First-principles data

PBE+U predicts that CuMnTi2F11 [C2/m, #12] has an average volume per atom of 13 Å3/atom.